First-principles data

vdW-DF3-opt2 run on rhombohedral Sc2PI2 (R-3m, No. 166) finished: unit cell volume (hexagonal axes, 15 atoms) = 391.8 Å³
PET-MAD-S 1.6+D3(BJ) (machine-learned potential) run on CdZn3Se3Te (R3m) finished: unit cell volume (hexagonal axes) = 603.6 Å³, number of atoms in the cell = 24
PET-OMat-S (machine-learned potential) run on monoclinic Mn2AlP (P21, No. 4) finished: unit cell volume = 97.28 Å³, number of atoms in the cell = 8
r2SCAN+U run on monoclinic V3Tc2F15 (Cc, No. 9) finished: unit cell volume (80 atoms) = 1051 Å³